Simulation summary

NdRu2Ir2B4 [P42] by r2SCAN+rVV10 (remark: 4f moments left out) => magnetic moment 0.00 μB/formula unit
Ti3GaO [Cmcm] by r2SCAN meta-GGA => net moment per formula unit 0.00 μB
CsSc(SeO3)2 [R-3m] by GGA-PBE => total magnetic moment 0.00 μB/formula unit
NbMoSeTe3 [P3m1] by vdW-DF-C09 (remark: doubtful: a missing or small moment may come from starting with too little spin, or none) => net magnetic moment 0.00 μB per formula unit
Ir6CoGa5 [Immm] by HSE06 hybrid DFT => total moment μ_tot 2.76 μB per formula unit
HfMn6Ga6 [P6/mmm] by GGA-PBEsol (remark: another spin order may be lower) => total spin moment per formula unit 7.71 μB
Cs2Sc6Se9 [P-31m] by r2SCAN meta-GGA => total spin moment 0.00 μB per formula unit
Mg2PdPt4Zn3 [Pmmm] by r2SCAN meta-GGA => total magnetic moment 0.00 μB per formula unit
KBaVF6 [P3m1] by r2SCAN+U => magnetic moment 2.00 μB/formula unit
BaCa2Sb2 [P-3m1] by r2SCAN+rVV10 => net magnetic moment 0.00 μB/formula unit
SrMnWO6 [P312] by r2SCAN+rVV10 => total spin moment 3.00 μB/formula unit
V3Tc2F15 [Cm] by r2SCAN+U => net magnetic moment 2.0 μB per formula unit